Calculations on ordered GeTe0.875Se0.125 (space group R3m, rhombohedral) with r²SCAN+rVV10 yield a polar well depth upper bound of 22.9 meV/atom and a non-polar reference's energy above the crystal of 22.9 meV/atom.
With r²SCAN+rVV10, we obtain for ordered Sn0.5Ge0.5Se (space group Pmn2_1, orthorhombic) a polar well depth upper bound of 43.8 meV/atom and a non-polar reference's energy above the crystal of 43.8 meV/atom.